DFT results

We ran HSE06 on LiNbO3-type MgSnO3 and found that its cell volume (hexagonal axes) is 332.1 Å³, its number of atoms in the cell is 30 and its volume per atom is 11.07 Å³.

We ran r²SCAN on Sc6Ni5Ag (Cmmm) and found that its cell volume (24 atoms) is 391.4 Å³.